Calculated properties

compound; symmetry; functional; result
tetragonal Ca₂Ni₄InSb₃; P-4m2, #115; r2SCAN meta-GGA; "main component V_zz of the EFG tensor at Ca 0.72 ×10²¹ V/m²; η of the EFG at Ca 0.96; absolute value of the nuclear quadrupole coupling constant of calcium 0.712 MHz; highest Ca NQR frequency 0.137 MHz; main component V_zz of the EFG tensor at In -9.41 ×10²¹ V/m²; η of the EFG at In 0.00"
hexagonal Hf₄GaC₂Te; P-6m2, #187; r2SCAN meta-GGA; "main component V_zz of the EFG tensor at Ga -17.5 ×10²¹ V/m²; η of the EFG at Ga 0.00; absolute value of the nuclear quadrupole coupling constant of gallium 72.5 MHz; highest Ga NQR frequency 36.3 MHz; main component V_zz of the EFG tensor at C 0.16 ×10²¹ V/m²; η of the EFG at C 0.00"
monoclinic LaCoAl; C2/m, #12; r2SCAN meta-GGA; "main component V_zz of the EFG tensor at La 15.9 ×10²¹ V/m²; η of the EFG at La 0.26; absolute value of the nuclear quadrupole coupling constant of lanthanum 79.4 MHz; highest La NQR frequency 16.9 MHz; main component V_zz of the EFG tensor at Co 10.2 ×10²¹ V/m²; η of the EFG at Co 0.29"
orthorhombic Cu₂AuSn; Ama2, #40; r2SCAN meta-GGA; "main component V_zz of the EFG tensor at Sn 6.95 ×10²¹ V/m²; η of the EFG at Sn 0.12"